{"compound": "Mn2Ni2SiAs", "space_group": "P-6", "method": "r²SCAN", "formation energy [eV/atom]": -0.47}
{"compound": "CoTa2O6", "space_group": "#136", "method": "r²SCAN+U", "formation energy [eV/atom]": -2.81}